First-principles data

GGA-PBEsol run on Y2Fe14B (space group P4_2/mnm, tetragonal) finished: spin contribution to the Y magnetic moment = 0.16 μB, spin contribution to the Fe magnetic moment = 2.53 μB, spin contribution to the B magnetic moment = 0.12 μB; vs measured: ordered moment 2.4 μB (for Fe, 8j1 site, neutron diffraction)